DFT results

1. Cs₄B₆Bi₃Sb₈ [No. 196], temperature: 300: r²SCAN proportion of heat-carrying phonon scattering due to four-phonon interactions in an r2SCAN BTE calculation at 300 K 10.0 %, phonon MFP at 50% of cumulative κL at 300 K from the Boltzmann transport equation with r2SCAN 16.5 nm